First-principles data

Calculations on GeB2O3(OH)2 (Cm, no. 8) with r2SCAN meta-GGA yield a volume of 9.2 Å³/atom. Calculations on ZnGaON (P3m1) with r2SCAN meta-GGA yield a volume of 11.6 Å³/atom. With DD-r2SCANH with spin-orbit coupling, we obtain for stannite CuZn2GaSe4 (I-42m) an energy by which the lowest direct gap exceeds the band gap with the DD-r2SCANH functional of 0.00 eV. With PBE+D3(BJ), we obtain for a two-dimensional structure of WS2 (tungsten disulfide) (P63/mmc, no. 194) (number of layers: 1) an energy of cleavage of 0.55 J m-2. With HSE06 hybrid DFT, we obtain for Tl2PdI2Br4 (I4/mmm, no. 139) a calculated minimum direct energy gap of 1.11 eV. With r2SCAN+rVV10, we obtain for Ta3Re2S (P4/nmm, no. 129) a volume of 16.2 Å³/atom. Calculations on Al2Se2S (Imm2, no. 44) with the RPA on the volume (on PBEsol's orbitals) yield a RPA atomic volume of 23.91 Å³/atom. Calculations on Na3Sn2Cl7 (P1, no. 1) with r2SCAN+rVV10 yield a static εr of 11.0. With DFT (PBE), we obtain for VSiC2 (Pm, no. 6) (in the unit cell of HfSiC2) an average DOS within approximately ±0.4 eV of the Fermi level of 0.326 states/eV per atom. With GW (G0W0@PBE), we obtain for RbO3Cl (R3m, no. 160) (in the unit cell of RbO3Br) a calculated minimum vertical band gap of 8.816 eV. Calculations on a (100)-oriented film of Ba2SnPbO6 (≈9-Å-thick layer) with DFT (PBEsol) yield a unit-cell edge length a of 5.902 Å, a cell length b of 8.509 Å, a mean distance to the closest neighbouring atom of 2.156 Å and a vertical height h between the lowest and highest atoms of 8.249 Å. Calculations on rocksalt calcium telluride (Fm-3m, no. 225) (external pressure of 1 GPa) with DFT (PBEsol) yield a C44 of 18.81 GPa, a νH of 0.249, a longitudinal sound speed in the polycrystalline material of 4.198 km/s, a transverse acoustic velocity vT in polycrystalline form of 2.427 km/s and a Debye temperature from elastic wave velocities of 256.9 K. With LAK, we obtain for antifluorite Rb2Te (Fm-3m) a lowest optical phonon frequency at Γ (imaginary shown as negative) of 73.42 cm^-1. Calculations on AgAuCd2 (Fm-3m, no. 225) with r2SCAN meta-GGA yield a calculated density of 11.75 g/cm^3, an E_coh per atom of 2.27 eV/atom and a Fermi-level density of states of 0.24 per eV per atom. With G0W0 with spin-orbit coupling, we obtain for Na2SBr6 (R-3, no. 148) a calculated band gap of 3.31 eV. With DFT (PBEsol), we obtain for Li7Hg (Pm-3, no. 200) an E_form of -0.13 eV/atom.